DFT results

According to DFT (LDA), ordered In₀.₅Ga₀.₅As [P3m1] has a cell volume (4 atoms) of 99.60 Å³ and a volume per atom of 24.90 Å³.

At the DFT (r2SCAN) level, ZrTiAu₂Ge₄ [P4mm] shows a conventional cell volume of 139.4 Å³ and a number of formula units Z of 1.

At the DFT-PBEsol level, Re2WMoO12 [P4mm] shows a volume of the unit cell of 216.4 Å³ and a number of formula units Z of 1.

At the DFT (r2SCAN) level, Cd₄ZnTe₅ [I4̄] shows a cell volume V of 674.6 Å³, a number of formula units Z of 2 and a volume per atom of 33.73 Å³.